DFT results

r2SCAN meta-GGA run on Hf2NiN (Cmcm) finished: interband ε2 (0.5 eV) = 40, interband ε2 (0.75 eV) = 38, interband ε2 (1 eV) = 30, interband ε2 (1.25 eV) = 24, interband ε2 (1.5 eV) = 20, interband ε2 (2 eV) = 14
r2SCAN+rVV10, against HSE06's band edges run on Cd4TeSe3 (Pmm2), C dopant on a Te site finished: defect's acceptor level, above the valence-band top = 0.29 eV, defect's deepest level, from the nearer band edge = 0.29 eV, peak of the defect's emission = 0.69 eV, defect's classical barrier to capture = 0.38 eV
r2SCAN meta-GGA run on YAgC2O6 (C2/c) finished: rms displacement at 298 K (C, a) = 0.095 Å, rms displacement at 298 K (C, b) = 0.104 Å, rms displacement at 298 K (C, c) = 0.097 Å, rms displacement at 298 K (O, a) = 0.120 Å, rms displacement at 298 K (O, b) = 0.144 Å, rms displacement at 298 K (O, c) = 0.120 Å
r2SCAN + SOC run on MgSiAsP (Cc) finished: undoped Seebeck coefficient (900 K) = -386 μV/K
r2SCAN meta-GGA run on chalcopyrite MgSiP2 (I-42d), at 300 K finished: lattice thermal conductivity = 26 W/(m K), isotopically pure lattice thermal conductivity = 27 W/(m K), lattice thermal conductivity in 100 nm grains = 11 W/(m K), lattice thermal diffusivity = 16 mm²/s, isochoric heat capacity = 1.65 MJ/(m³ K), heat capacity weighted anharmonic linewidth percent of frequency = 0.58
r2SCAN meta-GGA run on Ca3Ga3Ge2 (Cmcm) finished: absorption of a small sphere in water (400 to 700 nm) = 13 μm²/μm³, absorption of a small sphere in water (700 to 1350 nm) = 5.6 μm²/μm³
r2SCAN+rVV10 run on C10H7BrClNO (P-1) finished: elastic constant (C45) = 1.1 GPa, elastic constant (C46) = -3.1 GPa, elastic constant (C56) = 0.3 GPa
HSE06 hybrid DFT run on scheelite-type Mo2YLiO8 (I-4) finished: calculated least direct gap = 4.62 eV, calculated band gap with spin-orbit coupling = 4.61 eV